With r²SCAN, we obtain for double perovskite Pr<sub>2</sub>MgIrO<sub>6</sub> a magnetic ordering temperature in the mean-field approximation with 4f moments omitted of 24 K, a Weiss temperature neglecting the 4f magnetic moments of 24 K, a total magnon bandwidth W<sub>mag</sub> of 25 meV, a stiffness constant D in the magnon dispersion E = Dq² of 16 meV Å² and an exchange stiffness of 0.05 pJ/m.